Computed values

Task: estimate the r²SCAN+rVV10 result for orthorhombic Ba₂CeMnS₅ (Cmc2₁, orthorhombic).
Answer: energy above hull 22 meV/atom, cohesive energy 5.13 eV/atom and density 4.42 g/cm³

Q: What does r²SCAN+U give for tetragonal Sr₄Mn₃O₈Cl₂ (I4/mmm, tetragonal)?
A: The energy above hull is 0.0 meV/atom and the density is 4.92 g/cm³.

Q: What does r²SCAN+rVV10 give for monoclinic RbIn₅Br₆ (C2/m, monoclinic)?
A: The energy above hull is 72 meV/atom, the cohesive energy is 2.79 eV/atom and the density is 4.38 g/cm³.

Task: estimate the r²SCAN+U result for Sr2FeWO6 (P21/c).
Answer: energy above hull 0.0 meV/atom and density 6.69 g/cm³

Q: What does r2SCAN give for monoclinic Cs₂Tl₂CdF₆ (C2/m, monoclinic)?
A: The energy above hull is 79 meV/atom, the cohesive energy is 3.46 eV/atom, the density is 5.54 g/cm³ and the formation energy with spin-orbit coupling is -2.344 eV/atom.

Q: What does r²SCAN+rVV10 give for monoclinic Pu₄PCl₅ (C2/m, monoclinic)?
A: The energy above hull is 40 meV/atom, the cohesive energy is 4.52 eV/atom, the density is 7.58 g/cm³ and the formation energy with spin-orbit coupling is -1.982 eV/atom.

Task: estimate the r²SCAN+rVV10 result for Na2CaGeCl6 (R3).
Answer: energy above hull 40 meV/atom, cohesive energy 3.59 eV/atom and density 2.45 g/cm³

Q: What does r²SCAN+rVV10 give for KCaScBr6 (P-31c)?
A: The energy above hull is 17 meV/atom, the cohesive energy is 3.88 eV/atom and the density is 3.30 g/cm³.

Q: What does r²SCAN+rVV10 give for Sr5Bi2Te2S6 (P-3m1)?
A: The energy above hull is 9 meV/atom, the cohesive energy is 4.32 eV/atom, the density is 5.00 g/cm³ and the formation energy with spin-orbit coupling is -1.732 eV/atom.

Task: estimate the r²SCAN+rVV10 result for triclinic SbI₃Cl₈ (P1̄, triclinic).
Answer: energy above hull 0.0 meV/atom, cohesive energy 2.07 eV/atom, density 3.50 g/cm³ and formation energy with spin-orbit coupling -0.597 eV/atom

Q: What does r²SCAN+rVV10 give for rhombohedral Cs₃K₂CuSb₂ (R3̄m, rhombohedral)?
A: The energy above hull is 0.0 meV/atom, the cohesive energy is 2.27 eV/atom, the density is 4.18 g/cm³ and the formation energy with spin-orbit coupling is -0.529 eV/atom.

Q: What does r²SCAN+rVV10 give for monoclinic (H₃O)₂UF₆ (C2/m, monoclinic)?
A: The energy above hull is 60 meV/atom, the cohesive energy is 4.26 eV/atom, the density is 3.85 g/cm³ and the formation energy with spin-orbit coupling is -2.195 eV/atom.